DFT results

* AlB2As3 (space group I-4m2): PBEsol volume of the unit cell 197.5 Å³, number of atoms in the cell 12
* rhombohedral MgMnTi2O6 (space group R3): PBE cell volume V (hexagonal axes) 321.7 Å³, number of atoms in the cell 30, volume per atom 10.72 Å³
* Ba3SiO (space group Pm-3m): MACE-MPA-0 (machine-learned potential) unit cell volume 155.5 Å³, number of formula units Z 1
* Ba6CaMg (space group I4/mmm): r2SCAN (remark: doubtful: it relaxed to a cell whose proportions differ from the given one's by over 8%) unit cell volume (16 atoms) 918.8 Å³, volume per atom 57.43 Å³
* monoclinic SnSbSe3 (space group P2_1/m): r2SCAN+rVV10 volume of the unit cell (10 atoms) 278.6 Å³
* cubic Cu3TaSe4 (space group P-43m): vdW-DF-cx unit cell volume (8 atoms) 176.1 Å³
* orthorhombic KCdCrF5 (space group Pmmm): r2SCAN+U unit cell volume 148.6 Å³, number of formula units Z 1
* rhombohedral Ca3CrO6 (space group R3): PBEsol unit cell volume (hexagonal axes, 30 atoms) 371.1 Å³
* rhombohedral K4CdBi2 (space group R-3m): PBEsol unit cell volume (hexagonal axes, 21 atoms) 960.6 Å³
* Pb6HgSe7 (space group I4/mmm): GFN1-xTB (tight binding) unit cell volume (28 atoms) 717.7 Å³
* monoclinic MoCrO5S (space group Pm): PET-OMat-S+D3(BJ) (machine-learned potential) cell volume V 137.0 Å³, number of atoms in the cell 8, volume per atom 17.12 Å³
* monoclinic In2Ga3N5 (space group C2): PBE+D3 unit-cell volume 266.5 Å³, number of formula units Z 2
* hexagonal ZnGa2PbO6 (space group P-6m2): SevenNet-l3i5 (machine-learned potential) cell volume 123.6 Å³, number of formula units Z 1
* Y2MoWO8 (space group C2): PBEsol cell volume V 286.3 Å³, number of formula units Z 2, volume per atom 11.93 Å³
* hexagonal Laves phase ZrV2: PBE volume of the conventional unit cell (Z = 4) 198.4 Å³
* cubic KOs2O6 (space group Fd-3m): vdW-DF-cx unit-cell volume 1036 Å³, number of atoms in the cell 72, volume per atom 14.39 Å³
* V2O3F3 (space group P1): r2SCAN+U unit cell volume 300.2 Å³, number of atoms in the cell 24
* orthorhombic Ti2TaNb3 (space group Cmmm): vdW-DF-C09 unit cell volume 206.3 Å³, number of formula units Z 2
* rhombohedral YScS2 (space group R-3m): r2SCAN cell volume V (hexagonal axes) 232.4 Å³, number of atoms in the cell 12
* Rb4Si2GeCS2 (space group Cm): PBE volume of the conventional unit cell (20 atoms) 580.9 Å³, volume per atom 29.05 Å³
* tetragonal Ba5Ag (space group P4/mmm): r2SCAN unit cell volume 329.2 Å³, number of formula units Z 1
* rhombohedral MgAl2TiO6 (space group R3): PBEsol unit cell volume (hexagonal axes, 30 atoms) 278.5 Å³
* monoclinic AuPS2 (space group Pm): vdW-DF2 volume of the conventional unit cell 100.9 Å³, number of formula units Z 1
* Pb2SeTe (space group Pm): MS2 unit cell volume 372.0 Å³, number of formula units Z 3, volume per atom 31.00 Å³
* tetragonal InGa3Sb4 (space group P-4m2): PET-OMAD-S (machine-learned potential) unit-cell volume 239.8 Å³, number of formula units Z 1, volume per atom 29.98 Å³
* triclinic Cs2CdGeSO3 (space group P1): MACE-MPA-0 (machine-learned potential) unit cell volume 188.4 Å³, number of atoms in the cell 8
* triclinic Ge3C5 (space group P1): optB88-vdW volume of the conventional unit cell 97.14 Å³, number of formula units Z 1, volume per atom 12.14 Å³
* hexagonal YH3O3: LDA unit cell volume 111.5 Å³, number of formula units Z 2
* trigonal Ta2Os (space group P-3m1): LDA volume of the unit cell (Z = 2) 95.84 Å³, volume per atom 15.97 Å³
* cubic MoSi2 (space group Fm-3m): PBEsol volume of the conventional unit cell 195.3 Å³, number of formula units Z 4, volume per atom 16.27 Å³
* triclinic SrPb2NdGaTi3O12 (space group P1): r2SCAN unit-cell volume (Z = 1) 256.0 Å³
* monoclinic Ca2SnS4 (space group P2/m): r2SCAN+rVV10 cell volume 157.5 Å³, number of atoms in the cell 7